Simulation summary

According to DFT (PBE), GeZrO₄ [P4̄m2, #115] has a conventional cell volume (6 atoms) of 66.16 Å³.
At the PET-OMat-S (machine-learned potential) level, elemental tin [Cmcm, #63] shows a conventional cell volume (24 atoms) of 959.1 Å³.